In<sub>3</sub>GaAsBi<sub>3</sub> (No. 160) was studied in DFT-LDA, where its cell volume (hexagonal axes) equals 786.1 Å³ and its number of formula units Z equals 3. Within DFT (r2SCAN), TcRe<sub>3</sub> (No. 194) is found to have a cell volume (Z = 2) of 116.6 Å³ and a volume per atom of 14.58 Å³. Within PET-MAD-S 1.6 (machine-learned potential), CdSb<sub>4</sub> (No. 14) is found to have a cell volume (Z = 2) of 326.8 Å³. NiReF6 (R-3) was studied in PBE+U, where its cell volume (hexagonal axes, 24 atoms) equals 331.0 Å³ and its volume per atom equals 13.79 Å³. CdSr<sub>2</sub>TeO<sub>6</sub> (No. 225) was studied in mBEEF, where its cell volume (40 atoms) equals 565.4 Å³. Within DFT (r2SCAN), Ba<sub>2</sub>K<sub>2</sub>Te<sub>2</sub>O<sub>9</sub> (No. 164) is found to have a cell volume (Z = 1) of 226.1 Å³. rubidium metatitanate (No. 63) was studied in DFT (r2SCAN), where its cell volume (Z = 4) equals 502.8 Å³ and its volume per atom equals 20.95 Å³. Hf<sub>2</sub>MgLi<sub>2</sub>N<sub>4</sub> (No. 166) was studied in r²SCANh, where its cell volume (hexagonal axes, Z = 3) equals 281.6 Å³ and its volume per atom equals 10.43 Å³.